{"formula": "Nb3Ni3Ga2", "sg": "Cmcm", "xc": "DFT-r2SCAN", "total magnetic moment per formula unit [μB]": 0.00}
{"formula": "Hf2Mn3Fe", "sg": "R-3m", "xc": "DFT-r2SCAN", "total magnetic moment [μB per formula unit]": 0.00}
{"formula": "NaV5Nb4O18", "sg": "Cm", "xc": "PBE+U", "remark": "another spin order may be lower", "total spin moment [μB/formula unit]": 1.99}
{"formula": "Rh2Ni3", "sg": "I4/mmm", "xc": "DFT-PBEsol", "remark": "doubtful", "M_tot per f.u. [μ_B]": 0.98}
{"formula": "RbY7Te20", "sg": "C2/c", "xc": "r2SCAN+rVV10", "net moment [μB/formula unit]": 0.00}
{"formula": "Ba3Nb8O13", "sg": "Pmmm", "xc": "r2SCAN+rVV10", "remark": "the magnetic order is undecided", "total spin moment [μB per formula unit]": 0.38}
{"formula": "Ra2MnSi2O7", "sg": "P-421m", "xc": "r2SCAN+U", "total magnetic moment [μB per formula unit]": 0.00}
{"formula": "La5YS8", "sg": "I-4", "xc": "r2SCAN+rVV10", "magnetic moment [μB/formula unit]": 0.00}
{"formula": "WBSe", "sg": "R-3m", "xc": "r2SCAN+rVV10", "total magnetic moment per formula unit [μB]": 0.00}
{"formula": "Ta48CrSi15", "sg": "P1", "xc": "DFT-r2SCAN", "remark": "the magnetic order is undecided", "net magnetic moment [μB per formula unit]": 1.97}
{"formula": "GdZn2Al2", "sg": "I4/mmm", "xc": "DFT-PBEsol", "remark": "another spin order may be lower", "total magnetic moment [μB per formula unit]": 7.06}
{"formula": "CuAu2GeP2", "sg": "P-1", "xc": "r2SCAN+rVV10", "net moment [μB/formula unit]": 0.00}